First-principles data

| crystal | space group | theory | remark | result | experiment |
|---|---|---|---|---|---|
| NpIn7 | Fm-3m | DFT-r2SCAN | - | absolute local spin moment on Np including SOC 3.73 μ_B | - |
| P-6m2 LiPd(10-11) on R-3c CaCO3(10-14) | - | r2SCAN+rVV10 with HSE06 band edges | this method failed a lab check: a barrier's change between two metals on one substrate | Schottky barrier height for electrons 2.95 eV; Schottky barrier height for holes 4.19 eV | - |
| orthorhombic MnFe4PdNi2 | Pmmm, #47 | DFT-r2SCAN | doubtful: it includes the strain energy of another functional's geometry | formation energy 0.0 eV atom⁻¹ | - |
| Bi4Si3O12 | I-43d | DFT-HSE06 | - | high-frequency relative permittivity 3.76; refractive index (RI) 1.94; double refraction 0.000; sub-bandgap reflectance 0.102; electronic dipole polarizability 31.4 Å³ per formula unit | refractive index 2.05 (eulytine, at 589 nm) |